DFT results

- Ba3ScZr2O9 (P-3m1, #164): DFT-r2SCAN mean-field estimate of the ordering temperature 105 K, Curie-Weiss temperature θCW 104 K, energy span of the magnon dispersion 738 meV
- ordered Hf0.5Ti0.5Bi2 (I422, #97): r2SCAN+rVV10 σ_abs/V for a small spherical nanoparticle in water at λ = 400–700 nm 9.0 μm²/μm³, σ_abs/V for a small spherical nanoparticle in water at λ = 700–1350 nm 3.3 μm²/μm³